Calculated properties

crystal & symmetry & theory & remark & enthalpy of formation [eV per atom] \\
\hline
AlGa$_{4}$N$_{5}$ & R3m, no. 160 & LDA & doubtful: it includes the strain energy of another functional's geometry & -0.98 \\